## Rb5SbO4Br2 (Amm2)
r²SCAN+rVV10 results
E above hull: 67 meV/atom
cohesive energy: 3.53 eV/atom
ρ_calc: 4.00 g/cm^3
DFT+SOC formation energy: -1.753 eV/atom

## GdBN2 (R-3c)
r²SCAN results
E above hull: 0.0 meV/atom
cohesive energy: 6.54 eV/atom
ρ_calc: 7.09 g/cm^3
experimental value: density 7.06 g/cm³ (rhombohedral, X-ray density, X-ray diffraction)

## C₇H₅AgN₂ (P2₁/c)
r²SCAN+rVV10 results
E above hull: 209 meV/atom
cohesive energy: 5.18 eV/atom
ρ_calc: 2.52 g/cm^3

## Rb₂NaUBr₆ (P2₁/c)
r²SCAN+U results
E above hull: 15 meV/atom
ρ_calc: 4.15 g/cm^3

## Ca3Al2(SO4)(OH)2F8·2H2O (C2/c)
r²SCAN results
E above hull: 0.0 meV/atom
cohesive energy: 4.85 eV/atom
ρ_calc: 2.75 g/cm^3
experimental value: density 2.738 g/cm³ (creedite, single crystal, calculated from X-ray cell)

## KAg₅F₆ (C2/m)
r²SCAN results
E above hull: 32 meV/atom
cohesive energy: 3.14 eV/atom
ρ_calc: 6.29 g/cm^3

## AgCrHfS₄ (P2/m)
r²SCAN results
E above hull: 24 meV/atom
cohesive energy: 4.68 eV/atom
ρ_calc: 5.43 g/cm^3
DFT+SOC formation energy: -1.173 eV/atom

## Cs₄BaCa₃F₁₂ (Im3̄m)
r²SCAN results
E above hull: 38 meV/atom
cohesive energy: 4.76 eV/atom
ρ_calc: 4.19 g/cm^3

## pyrite-type MgSe2 (Pa-3)
r²SCAN results
E above hull: 0.0 meV/atom
cohesive energy: 3.25 eV/atom
ρ_calc: 4.46 g/cm^3

## Na₃Th(PO₄)(P₂O₇) (P1̄)
r²SCAN results
E above hull: 0.0 meV/atom
cohesive energy: 5.58 eV/atom
ρ_calc: 4.17 g/cm^3
DFT+SOC formation energy: -2.768 eV/atom

## NdPmAl₂O₆ (Imm2)
r²SCAN results
remark: 4f levels left out
E above hull: 1 meV/atom
ρ_calc: 6.91 g/cm^3

## C₁₄H₁₆AlNS₂ (P1̄)
r²SCAN+rVV10 results
E above hull: 232 meV/atom
cohesive energy: 4.74 eV/atom
ρ_calc: 1.37 g/cm^3

## Rb₃OCl (Pnma)
r²SCAN+rVV10 results
E above hull: 0.0 meV/atom
cohesive energy: 2.93 eV/atom
ρ_calc: 3.59 g/cm^3

## FeTe₂O₅Br (P2₁/c)
r²SCAN+U+rVV10 results
E above hull: 2 meV/atom
ρ_calc: 5.24 g/cm^3
DFT+SOC formation energy: -1.203 eV/atom

## C₁₈F₁₆ (P1̄)
r²SCAN+rVV10 results
E above hull: 340 meV/atom
cohesive energy: 5.36 eV/atom
ρ_calc: 2.15 g/cm^3

## Cu2ZnO4 (Fd-3m)
r²SCAN results
E above hull: 0.0 meV/atom
cohesive energy: 3.88 eV/atom
ρ_calc: 6.03 g/cm^3

## NpOBr (P4/nmm)
r²SCAN+rVV10 results
E above hull: 0.0 meV/atom
cohesive energy: 6.01 eV/atom
ρ_calc: 9.33 g/cm^3
DFT+SOC formation energy: -2.848 eV/atom

## Cu₂SiTe₃ (Fdd2)
r²SCAN+rVV10 results
E above hull: 24 meV/atom
cohesive energy: 3.52 eV/atom
ρ_calc: 5.82 g/cm^3
DFT+SOC formation energy: -0.079 eV/atom
experimental value: Cu2SiTe3 (phase not stated): density 5.69 g/cm³ (300 K)

## Mn₁₃Fe₃O₃₂ (C2/m)
r²SCAN+U results
E above hull: 120 meV/atom
ρ_calc: 4.43 g/cm^3

## Cu₅MnBr₁₂ (C2/m)
r²SCAN+U+rVV10 results
E above hull: 13 meV/atom
ρ_calc: 4.88 g/cm^3

## AgIrS2 (R-3m)
r²SCAN results
E above hull: 0.0 meV/atom
cohesive energy: 4.37 eV/atom
ρ_calc: 7.71 g/cm^3
DFT+SOC formation energy: -0.396 eV/atom

## LiNpSn₂Cl₈ (P1̄)
r²SCAN+U results
E above hull: 68 meV/atom
ρ_calc: 3.63 g/cm^3

## Ba(AsF₆)₂ (P1)
r²SCAN+rVV10 results
E above hull: 0.0 meV/atom
cohesive energy: 4.04 eV/atom
ρ_calc: 4.05 g/cm^3

## Rb₂HgSnBr₆ (R3̄)
r²SCAN+rVV10 results
E above hull: 53 meV/atom
cohesive energy: 2.69 eV/atom
ρ_calc: 4.63 g/cm^3
DFT+SOC formation energy: -1.203 eV/atom